Computed values

| Formula | Symmetry | System | Method | Remark | Defect formation enthalpy with the Fermi energy at midgap [eV] |
|---|---|---|---|---|---|
| Sm3Au3Bi4 | I-43d | O on Bi's site, in the growth that favours it most | r2SCAN+rVV10 with HSE06 band edges | further charges may be stable | 3.84 |
| NaLaGa4S8 | Fddd | interstitial H, in the growth that favours it most | r2SCAN with HSE06 band edges | - | 1.30 |
| Sr2BN2F | Pnma | O on N's site, site 4c at 0.32 0.25 0.73, in the growth that favours it most | r2SCAN with HSE06 band edges | further charges may be stable | 0.22 |
| CuAlTeS | Cc | interstitial H, in the growth that favours it most | r2SCAN with HSE06 band edges | - | 1.55 |
| CaAl2Si2-type BaMg2As2 | P-3m1 | interstitial Ba, in the growth that favours it most | r2SCAN+rVV10 with HSE06 band edges | further charges may be stable | 1.98 |
| ordered SnTe₀.₅S₁.₅ | C2/m, #12 | sulfur monovacancy (VS), lattice site 8j, frac. coords. 0.22 0.25 0.67, grown under conditions where the defect forms most readily | r2SCAN+rVV10 with HSE06 band edges | further charges may be stable | 0.67 |
| CsHoCdTe₃ | Cmcm, #63 | cadmium antisite on the holmium site (CdHo), under the most favorable growth conditions for the defect | r2SCAN+rVV10 with HSE06 band edges | further charges may be stable | 0.14 |
| Ag₂MgGeO₄ | I-4, #82 | oxygen monovacancy (VO), atomic chemical potentials pinned by the products of host decomposition | r2SCAN with HSE06 band edges | further charges may be stable | 2.70 |
| Ag₄HgGe₂S₇ | Cc, #9 | silver-site strontium (SrAg), 4a (0, 0.11, 0), allowed μi giving the lowest defect ΔHf | r2SCAN with HSE06 band edges | - | 0.62 |
| indium nitride | F-43m, #216 | interstitial hydrogen atom (Hᵢ), under the most favorable growth conditions for the defect | r2SCAN with HSE06 band edges | - | 0.12 |
| Mg₂ZnSe₂S | Cmc2₁, #36 | zinc-site aluminum (AlZn), under the most favorable growth conditions for the defect | r2SCAN with HSE06 band edges | further charges may be stable | -0.49 |
| 2H-WS2 | P63/mmc | Fe on W's site, in the growth that favours it most | r2SCAN+rVV10 with HSE06 band edges | - | 2.22 |
| chalcopyrite AgGaS2 | I-42d | S vacancy, in the growth that favours it most | r2SCAN with HSE06 band edges | - | 1.58 |
| MgZn₂S₃ | Imm2, #44 | magnesium-site aluminum (AlMg), under the most favorable growth conditions for the defect | r2SCAN with HSE06 band edges | - | -0.46 |
| SrCaSn | Pnma, #62 | interstitial hydrogen atom (Hᵢ), under the most favorable growth conditions for the defect | r2SCAN with HSE06 band edges | further charges may be stable | 0.60 |
| SrY₂Si₃O₁₀ | P-1, #2 | yttrium-site neodymium (NdY), 2i site, fractional coordinates 0.36, 0.75, 0.99, growth regime where this defect forms most readily | r2SCAN with HSE06 band edges | further charges may be stable | 0.01 |
| tetragonal yttrium niobate | - | interstitial hydrogen atom (Hᵢ), under the most favorable growth conditions for the defect | r2SCAN with HSE06 band edges | - | 0.93 |
| Ra₂SrSe₃ | P-3m1, #164 | selenium monovacancy (VSe), Wyckoff 2d, x = 1/3, y = 2/3, z = 0.85, chemical potentials most favourable to this defect | r2SCAN+rVV10 with HSE06 band edges | further charges may be stable | -0.72 |
| B1 barium selenide | - | selenium-site oxygen (OSe), under the most favorable growth conditions for the defect | r2SCAN+rVV10 with HSE06 band edges | - | 1.17 |
| BiCoSe | P2₁3, #198 | selenium-site nitrogen (NSe), under the most favorable growth conditions for the defect | r2SCAN with HSE06 band edges | - | 3.79 |
| Y3CuGeS7 | P63 | Y on Cu's site, in the growth that favours it most | r2SCAN with HSE06 band edges | further charges may be stable | 2.45 |
| K₆Na₃GaSb₄ | P6₃/mmc, #194 | gallium monovacancy (VGa), under the most favorable growth conditions for the defect | r2SCAN+rVV10 with HSE06 band edges | further charges may be stable | 0.88 |
| rhombohedral germanium telluride | - | germanium-site indium (InGe), under the most favorable growth conditions for the defect | r2SCAN+rVV10 with HSE06 band edges | further charges may be stable | 0.58 |
| 2H-gallium phosphide | - | phosphorus antisite on the gallium site (PGa), under the most favorable growth conditions for the defect | r2SCAN with HSE06 band edges | - | 1.94 |
| spinel zinc gallate | Fd-3m, #227 | oxygen self-interstitial (Oᵢ), under the most favorable growth conditions for the defect | r2SCAN with HSE06 band edges | - | 3.60 |
| 10H-silicon carbide | P3m1, #156 | carbon monovacancy (VC), 1a (0, 0, 0.48), allowed μi giving the lowest defect ΔHf | r2SCAN with HSE06 band edges | - | 3.40 |
| chalcopyrite-type BeSiP₂ | - | phosphorus monovacancy (VP), under the most favorable growth conditions for the defect | r2SCAN with HSE06 band edges | - | 2.53 |
| Cu2ZnSnS4 | I-4 | Zn on Cu's site, site 2c at 0 0.5 0.25, in the growth that favours it most | r2SCAN with HSE06 band edges | further charges may be stable | 0.43 |
| RbBSe₃ | P2₁/c, #14 | selenium-site fluorine (FSe), Wyck. 4e, frac. coords 0.04 0.69 0.86, defect's lowest-energy growth limit | r2SCAN+rVV10 with HSE06 band edges | - | 1.23 |
| CuPN2 | I-42d | Ag on Cu's site, in equilibrium with the phases into which the crystal would decompose | r2SCAN with HSE06 band edges | - | 1.01 |
| B-niobium(V) oxide | C2/c, #15 | oxygen self-interstitial (Oᵢ), under the most favorable growth conditions for the defect | r2SCAN with HSE06 band edges | - | 2.85 |
| tilasite (CaMg(AsO₄)F) | - | arsenic monovacancy (VAs), under the most favorable growth conditions for the defect | r2SCAN with HSE06 band edges | - | 6.23 |